DFT results

We ran r²SCAN+rVV10 shifted to the HSE06 gap on C7H3O2N2Cl (space group #2) and found that its refractive index extrapolated to infinite wavelength is 1.83, its high-frequency dielectric constant is 3.36, its RI at 589 nm is 1.90, its long-wavelength birefringence is 0.545, its birefringence value (Δn) at λ = 589 nm is 0.618 and its Abbe number (νd) is 17. We ran r²SCAN shifted to the HSE06 gap on MgHfNi2Bi2 (space group #122) and found that its refractive index extrapolated to infinite wavelength is 5.14, its high-frequency dielectric constant is 26.4, its RI at 589 nm is 4.30, its long-wavelength birefringence is 0.064, its birefringence value (Δn) at λ = 589 nm is 0.226 and its direct optical absorption onset E_onset at 1 μm⁻¹ is 0.39 eV. We ran r²SCAN shifted to the HSE06 gap on K2CaCu6O2(AsO4)4 (space group #5) and found that its refractive index extrapolated to infinite wavelength is 1.81, its high-frequency dielectric constant is 3.29, its RI at 589 nm is 1.86, its long-wavelength birefringence is 0.045, its birefringence value (Δn) at λ = 589 nm is 0.055 and its Abbe number (νd) is 21. We ran r²SCAN shifted to the HSE06 gap on Li2EuSiO4 (space group #121) and found that its refractive index extrapolated to infinite wavelength is 1.75, its high-frequency dielectric constant is 3.05, its RI at 589 nm is 1.78, its long-wavelength birefringence is 0.007, its birefringence value (Δn) at λ = 589 nm is 0.004 and its Abbe number (νd) is 26. We ran r²SCAN+rVV10 shifted to the HSE06 gap on C4H4B2N20 (space group #2) and found that its refractive index extrapolated to infinite wavelength is 1.87, its high-frequency dielectric constant is 3.49, its RI at 589 nm is 1.94, its long-wavelength birefringence is 0.177, its birefringence value (Δn) at λ = 589 nm is 0.175 and its Abbe number (νd) is 13. When RbCoCrF6 (space group C2/m) is calculated with r²SCAN+U shifted to the HSE06 gap, the refractive index extrapolated to infinite wavelength is 1.50, the high-frequency dielectric constant is 2.25, the RI at 589 nm is 1.52, the long-wavelength birefringence is 0.020, the birefringence value (Δn) at λ = 589 nm is 0.021 and the Abbe number (νd) is 48. We ran r²SCAN shifted to the HSE06 gap on Pb2Y2O7 (space group Fd-3m) and found that its refractive index extrapolated to infinite wavelength is 2.15, its high-frequency dielectric constant is 4.64, its RI at 589 nm is 2.25, its direct optical absorption onset E_onset at 1 μm⁻¹ is 3.10 eV, its calculated absorption onset energy minus bandgap is 0.78 eV and its direct optical absorption onset E_onset at 10 μm⁻¹ is 3.55 eV. When Pb4Te3I2 (space group C2/m) is calculated with r²SCAN shifted to the HSE06 gap+SOC, the refractive index extrapolated to infinite wavelength is 4.03, the high-frequency dielectric constant is 16.3, the RI at 589 nm is 4.15, the long-wavelength birefringence is 0.728, the birefringence value (Δn) at λ = 589 nm is 0.547 and the direct optical absorption onset E_onset at 1 μm⁻¹ is 0.84 eV. We ran r²SCAN+rVV10 shifted to the HSE06 gap on C14H14N4O3 (space group P-1) and found that its refractive index extrapolated to infinite wavelength is 1.92, its high-frequency dielectric constant is 3.70, its RI at 589 nm is 2.12, its long-wavelength birefringence is 0.730, its birefringence value (Δn) at λ = 589 nm is 1.041 and its direct optical absorption onset E_onset at 1 μm⁻¹ is 2.27 eV. When LaPuH2I4 (space group #187) is calculated with r²SCAN+rVV10 shifted to the HSE06 gap, the refractive index extrapolated to infinite wavelength is 2.14, the high-frequency dielectric constant is 4.59, the RI at 589 nm is 2.22, the long-wavelength birefringence is 0.042, the birefringence value (Δn) at λ = 589 nm is 0.087 and the Abbe number (νd) is 12. When MgCdTe2 (space group #156) is calculated with r²SCAN shifted to the HSE06 gap+SOC, the refractive index extrapolated to infinite wavelength is 2.78, the high-frequency dielectric constant is 7.72, the RI at 589 nm is 3.19, the long-wavelength birefringence is 0.138, the birefringence value (Δn) at λ = 589 nm is 0.222 and the direct optical absorption onset E_onset at 1 μm⁻¹ is 1.73 eV. When BaCuScTeS2 (space group #63) is calculated with r²SCAN+rVV10 shifted to the HSE06 gap, the refractive index extrapolated to infinite wavelength is 2.70, the high-frequency dielectric constant is 7.31, the RI at 589 nm is 3.15, the long-wavelength birefringence is 0.217, the birefringence value (Δn) at λ = 589 nm is 0.616 and the direct optical absorption onset E_onset at 1 μm⁻¹ is 2.13 eV. When Rb2CeNpN4 (space group #10) is calculated with r²SCAN shifted to the HSE06 gap, the refractive index extrapolated to infinite wavelength is 2.52, the high-frequency dielectric constant is 6.37, the RI at 589 nm is 2.76, the long-wavelength birefringence is 0.557, the birefringence value (Δn) at λ = 589 nm is 0.719 and the direct optical absorption onset E_onset at 1 μm⁻¹ is 2.45 eV. We ran r²SCAN+rVV10 shifted to the HSE06 gap on GeVSe3 (space group #2) and found that its refractive index extrapolated to infinite wavelength is 3.01, its high-frequency dielectric constant is 9.08, its RI at 589 nm is 3.61, its long-wavelength birefringence is 0.440, its birefringence value (Δn) at λ = 589 nm is 0.328 and its direct optical absorption onset E_onset at 1 μm⁻¹ is 1.81 eV. We ran r²SCAN+U shifted to the HSE06 gap on ZnNiGe2O6 (space group P21/c) and found that its refractive index extrapolated to infinite wavelength is 1.86, its high-frequency dielectric constant is 3.44, its RI at 589 nm is 1.89, its long-wavelength birefringence is 0.030, its birefringence value (Δn) at λ = 589 nm is 0.030 and its Abbe number (νd) is 39. We ran r²SCAN+rVV10 shifted to the HSE06 gap on RbLiNd2Se4 (space group #63) and found that its refractive index extrapolated to infinite wavelength is 2.38, its high-frequency dielectric constant is 5.67, its RI at 589 nm is 2.58, its long-wavelength birefringence is 0.062, its birefringence value (Δn) at λ = 589 nm is 0.102 and its direct optical absorption onset E_onset at 1 μm⁻¹ is 2.62 eV. When C16H16N4O6S2 (space group P-1) is calculated with r²SCAN+rVV10 shifted to the HSE06 gap, the refractive index extrapolated to infinite wavelength is 1.78, the high-frequency dielectric constant is 3.19, the RI at 589 nm is 1.84, the long-wavelength birefringence is 0.212, the birefringence value (Δn) at λ = 589 nm is 0.252 and the Abbe number (νd) is 19. When titanium pyrophosphate (space group #14) is calculated with r²SCAN shifted to the HSE06 gap, the refractive index extrapolated to infinite wavelength is 1.75, the high-frequency dielectric constant is 3.08, the RI at 589 nm is 1.80, the long-wavelength birefringence is 0.074, the birefringence value (Δn) at λ = 589 nm is 0.088 and the Abbe number (νd) is 25. We ran r²SCAN+rVV10 shifted to the HSE06 gap on NH4La(C2O4)2 (space group P21/c) and found that its refractive index extrapolated to infinite wavelength is 1.67, its high-frequency dielectric constant is 2.80, its RI at 589 nm is 1.70, its long-wavelength birefringence is 0.183, its birefringence value (Δn) at λ = 589 nm is 0.196 and its Abbe number (νd) is 47. When Ba4(HF2)(PF6)3F4 (space group #2) is calculated with r²SCAN shifted to the HSE06 gap, the refractive index extrapolated to infinite wavelength is 1.45, the high-frequency dielectric constant is 2.10, the RI at 589 nm is 1.45, the long-wavelength birefringence is 0.030, the birefringence value (Δn) at λ = 589 nm is 0.031 and the Abbe number (νd) is 110. When KNbH2Cl8 (space group #2) is calculated with r²SCAN+rVV10 shifted to the HSE06 gap, the refractive index extrapolated to infinite wavelength is 1.91, the high-frequency dielectric constant is 3.63, the RI at 589 nm is 2.00, the long-wavelength birefringence is 0.096, the birefringence value (Δn) at λ = 589 nm is 0.113 and the Abbe number (νd) is 11. We ran r²SCAN+rVV10 shifted to the HSE06 gap on C2H5N9O (space group #14) and found that its refractive index extrapolated to infinite wavelength is 1.72, its high-frequency dielectric constant is 2.96, its RI at 589 nm is 1.75, its long-wavelength birefringence is 0.400, its birefringence value (Δn) at λ = 589 nm is 0.428 and its Abbe number (νd) is 35. We ran r²SCAN shifted to the HSE06 gap on PmBiPa2O8 (space group #47) and found that its refractive index extrapolated to infinite wavelength is 2.30, its high-frequency dielectric constant is 5.31, its RI at 589 nm is 2.38, its long-wavelength birefringence is 0.013, its birefringence value (Δn) at λ = 589 nm is 0.016 and its Abbe number (νd) is 22. We ran r²SCAN shifted to the HSE06 gap on BaTb2O4 (space group Pnma) and found that its refractive index extrapolated to infinite wavelength is 1.96, its high-frequency dielectric constant is 3.84, its RI at 589 nm is 1.99, its long-wavelength birefringence is 0.027, its birefringence value (Δn) at λ = 589 nm is 0.029 and its Abbe number (νd) is 42.